Task: estimate the PBEsol result for Cr2Mn3Al [P4/mmm].
Answer: unit cell volume (6 atoms) 66.98 Å³

Task: estimate the r²SCAN result for Hf3ScMnN5 [Cm].
Answer: unit-cell volume 228.2 Å³, number of formula units Z 2 and volume per atom 11.41 Å³

Task: estimate the PBEsol result for Sn2InCuO6 [R3].
Answer: unit-cell volume (hexagonal axes, Z = 3) 371.6 Å³

Task: estimate the SOGGA result for Al3NiMn2 [P4/mmm].
Answer: conventional cell volume 73.76 Å³, number of formula units Z 1 and volume per atom 12.29 Å³

Q: What does r²SCAN give for RaPH [R3m]?
A: The conventional cell volume (hexagonal axes, 9 atoms) is 245.1 Å³ and the volume per atom is 27.24 Å³.

Task: estimate the HSE06 result for Ge2SnSi3C6 [P1].
Answer: unit cell volume 144.5 Å³ and number of formula units Z 1

Q: What does r²SCAN give for KNiHg8 [Fm-3m]?
A: The cell volume is 1100 Å³ and the number of formula units Z is 4.

Task: estimate the rev-vdW-DF2 result for Ga2Li2SeS3 [C2].
Answer: unit cell volume (16 atoms) 337.3 Å³

Task: estimate the HSE06 result for AgZnPd4Ca4 [C2/m].
Answer: cell volume V (Z = 2) 440.5 Å³

Task: estimate the r²SCAN result for TlLaSe2 [R-3m].
Answer: unit-cell volume (hexagonal axes, 12 atoms) 388.7 Å³

Q: What does r²SCAN give for Zn2BaS3 [Cmcm]?
A: The unit cell volume is 571.2 Å³ and the number of atoms in the cell is 24.

Q: What does r²SCAN give for Ti3Ta4W12Ru4Os4Sn3 [Cmmm]?
A: The unit cell volume is 951.0 Å³ and the number of formula units Z is 2.

Q: What does PBEsol give for Pb2ZrSnO6 [Fm-3m]?
A: The conventional cell volume (40 atoms) is 554.2 Å³.

Task: estimate the r²SCAN result for ScBiO3 [R3m].
Answer: cell volume V (hexagonal axes) 220.8 Å³ and number of atoms in the cell 15

Task: estimate the r²SCAN result for Al2GeTe [I-42d].
Answer: unit cell volume 427.8 Å³ and number of formula units Z 4

Task: estimate the LDA result for RuSi [P4/nmm].
Answer: unit cell volume 51.36 Å³ and number of atoms in the cell 4